Calculated properties

Within PET-MAD-S 1.6 (machine-learned potential), InTlF6 (space group #148) (in the BiTlF6 lattice) is found to have a G_H of 20.60 GPa, an E_Hill of 41.71 GPa, a C11 of 29.76 GPa, a C12 of -10.52 GPa, a C13 of 12.47 GPa and a C33 of 82.65 GPa.

the Fm-3m ytterbium(110)/I-42d zinc germanium phosphide (110) interface was studied in r²SCAN+rVV10, where its smallest cross-interface atomic separation equals 2.70 Å and its interface dipole potential step ΔV equals -1.77 eV.

Within r²SCAN, a neutral H vacancy in Na4PuO4(OH)3·2H2O (space group #2) (2i site at (0.43, 0.15, 0.15), H-rich conditions) is found to have an unrelaxed defect formation energy of 2.87 eV and a change in net magnetisation of -1 μB.

Within r²SCAN, Cr3Al (space group #223) is found to have a mean Bader basin volume V_Bader of Cr of 14.8 Å3 and a mean Bader basin volume V_Bader of Al of 13.8 Å3.

Within r²SCAN with HSE06 band edges, a substitutional F impurity at the O site in BaZrO3 (space group #167) (at the defect's most favorable μ limit) (remark: further charges may be stable) is found to have a ΔH_f (E_F = E_VBM + E_g/2) of -1.34 eV.

Hf2Sn (space group #140) was studied in r²SCAN, where its mean atomic volume equals 22.1 Å³/atom.

Within r²SCAN, cubic NdAlO3 is found to have a bulk elastic modulus of 219 GPa.

La2B4O9 (space group P-1) was studied in HSE06, where its calculated E_g equals 6.90 eV.

In2SnSe (space group #122) (temperature: 600 K) was studied in r²SCAN+rVV10, where its frequency ω at which the normalized cumulative κ_L of 100 nm grains reaches 50% equals 31 1/cm and its frequency ω at which the normalized cumulative κ_L of 100 nm grains reaches 90% equals 87 1/cm.

Within r²SCAN+U, Mn2SnF8 (space group #12) is found to have a convex hull distance ΔE_hull of 44 meV atom⁻¹, a theoretical density of 4.54 g/cm^3 and a ΔH_f (incl. SOC) of -2.831 eV/atom.

RaCO3 (space group #62) was studied in r²SCAN, where its conduction-band effective mass equals 0.85 mₑ.

Within r²SCAN, the (001) SrRu2P2 surface (space group #139) (outermost layer half a layer of Sr, subsurface P) is found to have a specific surface energy of 0.86 J m⁻².

A substitutional Rh impurity at the Ag site in Ag2HgSiTe4 (space group #121) was studied in the study of a defect (r²SCAN+rVV10, along one configuration coordinate), where its FWHM of the defect emission band at room temperature equals 0.21 eV and its defect Huang-Rhys factor S equals 9.1.

Mn2RhTe6 (space group #162) was studied in r²SCAN+rVV10, where its exfoliation energy (E_exf) equals 24.5 meV/Å^2, its E_exf equals 110 meV atom⁻¹, its rigid-layer exfoliation energy equals 32.7 meV/Å^2, its N(E_F) of the monolayer equals 0.19 per eV per atom and its monolayer WF equals 4.98 eV.

NbCoB (space group P-62m) was studied in r²SCAN, where its principal EFG component V_zz at the Nb site equals 2.14 ×10²¹ V/m², its quadrupole asymmetry parameter for niobium equals 0.23, its magnitude of C_Q(Nb) equals 16.6 MHz, its highest zero-field quadrupole resonance frequency of the Nb nuclei equals 2.75 MHz, its principal EFG component V_zz at the Co site equals 1.98 ×10²¹ V/m² and its quadrupole asymmetry parameter for cobalt equals 0.02.

Within r²SCAN+rVV10, Ga2TeSe2 (space group I41md) is found to have a specific heat at constant volume at 298 K of 0.278 kJ/(kg K).

Within r²SCAN+rVV10, BiScTe3 (space group #160) is found to have an electron DOS mass m_de of 3.1 mₑ, an electron effective density of states (Nc) at room temperature of 1.4e+20 cm⁻³, a ΔE to next CB of 0.42 eV, a m_h of 0.49 mₑ, a valence-band density-of-states effective mass of 0.61 mₑ and an effective DOS N_v (T = 300 K) of 1.2e+19 cm⁻³.

Within r²SCAN+rVV10, amorphous Zn43In33Ga24 oxide (remark: a learned potential made the glass) is found to have a site-averaged Ga Born charge of 2.89 e, a site-averaged In Born charge of 3.21 e, a site-averaged O Born charge of -2.07 e and a site-averaged Zn Born charge of 2.12 e.

TiTa2Nb3 (space group #123) was studied in PET-OMAD-S (machine-learned potential), where its G_H equals 16.30 GPa, its E_Hill equals 47.14 GPa, its C11 equals 174.6 GPa, its C12 equals 127.2 GPa, its C13 equals 131.7 GPa and its C33 equals 169.7 GPa.

Within r²SCAN, Zr2PdAu3 (space group #99) is found to have an E_form of -0.74 eV/atom.

Ni2FeAl (space group Fm-3m) was studied in r²SCAN+DMFT at 600 K with a fixed double counting, paramagnetic, where its DMFT gap in the paramagnetic phase equals 0.0 eV, its equal-time local moment from DMFT equals 2.615 μB and its long-time local moment from DMFT equals 2.36 μB.

Within HSE06+D3, B3P2S (space group R-3m) is found to have a magnetic moment of 0.00 Bohr magnetons per atom.

Within r²SCAN, monoclinic Ga2S3 (space group #9) is found to have a piezoelectric stress coefficient e_33 maximized over crystal orientation of 0.20 C/m2, a maximum longitudinal piezoelectric strain coefficient of 3.3 pC/N, a largest shear piezoelectric strain coefficient of 5.9 pC/N, a magnitude of d_h of 1.3 pC/N, a piezoelectric voltage constant g_33 maximized over crystal orientation of 43.4 mV m/N and a highest electromechanical coupling constant K² (thickness mode) of 0.7 %.

Bi4NiS7 (space group #12) was studied in r²SCAN, where its magnitude of the Ni spin magnetic moment with spin-orbit coupling equals 1.42 μB.